According to r2SCAN+rVV10+SOC, H₈N₂Pb₄S₂ (C2/c, No. 15) (on the lattice of Sn4H8N2S2) (remark: doubtful) has a mean electron effective mass of 0.69 electron masses.